Simulation summary

Compound & Theory & Interface energy [J/m²] \\
\hline
ZrGa on a ZnTe(001) substrate & r²SCAN & 0.08 \\
AuCu3 on a CdSe(0001) substrate & r²SCAN & 0.82 \\
PdZn on 3C-SiC(001) & r²SCAN & 0.76 \\
Ta2AlC on a GaN(0001) substrate & r²SCAN & -0.94 \\
IrTe2 on 3C-SiC(110) & r²SCAN & 1.99 \\
ScIn3 on Si(001) & r²SCAN & 0.76 \\
MoIr3 on a 6H-SiC(000-1) substrate & r²SCAN & 0.89 \\
TaRu on a c-BN(110) substrate & r²SCAN & 2.83 \\
Nb3Sn on an α-Ga2O3(11-20) substrate & r²SCAN & -2.06 \\
HfSi2 on an O-terminated diamond(100) substrate & r²SCAN & -5.90 \\
TiSb2 on 6H-SiC(000-1) & r²SCAN & 1.87 \\
Tl on InP(110) & r²SCAN & 0.59 \\